DFT results

At the r2SCAN meta-GGA level, tetragonal MnAl₄ in I4/m, no. 87 shows a volume of the conventional unit cell of 148.3 Å³ and a number of formula units Z of 2. At the r2SCAN meta-GGA level, cubic CdTi₂Se₄ in Fd3̄m, no. 227 shows a volume of the conventional unit cell of 1331 Å³, a number of atoms in the cell of 56 and a volume per atom of 23.76 Å³. According to vdW-DF3-opt2, ZnTe has a volume of the conventional unit cell (Z = 4) of 228.6 Å³. At the r2SCAN+rVV10 level, orthorhombic Ba₂PdGeSi₂ in Fmmm, no. 69 shows a volume of the conventional unit cell of 1241 Å³, a number of atoms in the cell of 48 and a volume per atom of 25.85 Å³. According to MACE-MPA-0 (machine-learned potential), monoclinic HfTa₂NbN₄ in P2/m, no. 10 has a volume of the conventional unit cell (8 atoms) of 89.12 Å³ and a volume per atom of 11.14 Å³. According to r2SCAN+rVV10, trigonal Na₄Sn₃GeP₄ in P3m1, no. 156 has a volume of the conventional unit cell of 292.4 Å³ and a number of atoms in the cell of 12. At the DFT (PBE) level, monoclinic Al₂InP₂As in Cm, no. 8 shows a volume of the conventional unit cell (Z = 4) of 562.6 Å³. At the r2SCAN meta-GGA level, tetragonal AlPS₄ in I4̄, no. 82 shows a volume of the conventional unit cell of 273.7 Å³ and a number of formula units Z of 2. At the r2SCAN meta-GGA level, LaZrCu in Cmcm shows a volume of the conventional unit cell of 283.9 Å³ and a number of atoms in the cell of 12. At the r2SCAN meta-GGA level, rhombohedral SrAu₉Sn₂ in R3̄m, no. 166 shows a volume of the conventional unit cell (hexagonal axes) of 767.2 Å³, a number of formula units Z of 3 and a volume per atom of 21.31 Å³. According to DFT (PBEsol), orthorhombic ScHgGaAl in Pmmm, no. 47 has a volume of the conventional unit cell (Z = 1) of 72.00 Å³. At the r2SCAN meta-GGA level, cubic Be₄B₆O₁₂Se in I4̄3m, no. 217 shows a volume of the conventional unit cell (Z = 2) of 374.4 Å³. According to DFT (PBEsol), orthorhombic Ag₂CdGeS₂Se₂ in Fmm2, no. 42 has a volume of the conventional unit cell of 765.4 Å³ and a number of formula units Z of 4. According to r2SCAN+U, triclinic ZnMo₂F₈ in P1̄, no. 2 has a volume of the conventional unit cell (Z = 1) of 156.9 Å³ and a volume per atom of 14.26 Å³. At the PET-MAD-S 1.6 (machine-learned potential) level, cubic MgTiAuAg in F4̄3m, no. 216 shows a volume of the conventional unit cell (16 atoms) of 276.5 Å³. According to r2SCAN meta-GGA, tetragonal Hf₃Cu in P4/mmm, no. 123 has a volume of the conventional unit cell of 77.75 Å³, a number of formula units Z of 1 and a volume per atom of 19.44 Å³. At the DFT (PBEsol) level, trigonal Al₃As₂Sb in P3m1, no. 156 shows a volume of the conventional unit cell of 149.9 Å³, a number of atoms in the cell of 6 and a volume per atom of 24.98 Å³. According to PET-OMAD-S (machine-learned potential), tetragonal Ge₂Sn in I4̄m2, no. 119 has a volume of the conventional unit cell of 318.8 Å³ and a number of atoms in the cell of 12. At the PET-OMat-S (machine-learned potential) level, BaAl2 in Fd-3m shows a volume of the conventional unit cell (24 atoms) of 622.9 Å³. At the r2SCAN meta-GGA level, trigonal BaCa₂O₃ in P3̄m1, no. 164 shows a volume of the conventional unit cell (Z = 1) of 96.24 Å³ and a volume per atom of 16.04 Å³. According to r2SCAN meta-GGA, tetragonal Ti₅MoRh₄ in P4/mmm, no. 123 has a volume of the conventional unit cell of 149.3 Å³, a number of atoms in the cell of 10 and a volume per atom of 14.93 Å³. According to RPBE, monoclinic Na₃AlF₆ in P2₁/c, no. 14 has a volume of the conventional unit cell of 262.8 Å³, a number of formula units Z of 2 and a volume per atom of 13.14 Å³. According to PET-MAD-S 1.6 (machine-learned potential), cubic NaBaIn₃P₄ in P4̄3m, no. 215 has a volume of the conventional unit cell of 261.3 Å³, a number of atoms in the cell of 9 and a volume per atom of 29.03 Å³. At the revTPSS level, CaRu2Sb2 in I4/mmm shows a volume of the conventional unit cell (10 atoms) of 213.2 Å³ and a volume per atom of 21.32 Å³.